## ScNi2Zn (I4/mmm)
r2SCAN results
real part of the relative permittivity at 633 nm: -4.1
ε″(633 nm): 13

## tetragonal TaAu5 (No. 123)
r2SCAN results
real part of the relative permittivity at 633 nm: -13
ε″(633 nm): 12

## hexagonal Ti5ZnSb3 (No. 193)
r2SCAN results
real part of the relative permittivity at 633 nm: 0.03
ε″(633 nm): 16

## tetragonal HfRh2Ir (No. 123)
r2SCAN results
real part of the relative permittivity at 633 nm: -7.1
ε″(633 nm): 24

## rhombohedral HgSn2As2 (No. 166)
r2SCAN+rVV10 results
real part of the relative permittivity at 633 nm: 19
ε″(633 nm): 19

## orthorhombic Au2SnSb (No. 47)
r2SCAN results
real part of the relative permittivity at 633 nm: -25
ε″(633 nm): 26

## orthorhombic Ba3Ag3Ga8 (No. 71)
r2SCAN results
real part of the relative permittivity at 633 nm: 1.9
ε″(633 nm): 24

## CsCl-type MnZn
r2SCAN results
real part of the relative permittivity at 633 nm: -4.1
ε″(633 nm): 13

## orthorhombic Y2Ag3Zn (No. 69)
r2SCAN results
real part of the relative permittivity at 633 nm: -13
ε″(633 nm): 10

## monoclinic NaAu4Ga2 (No. 14)
r2SCAN results
real part of the relative permittivity at 633 nm: -12
ε″(633 nm): 23

## tetragonal SrRhPd2B (No. 123)
r2SCAN results
real part of the relative permittivity at 633 nm: -2.0
ε″(633 nm): 27

## tetragonal Ti2CrNi (No. 123)
r2SCAN results
real part of the relative permittivity at 633 nm: 3.5
ε″(633 nm): 19